Cs2AgF4 (space group Cmce) / r2SCAN+D4 / unit cell volume (Z = 4): 589.1 Å³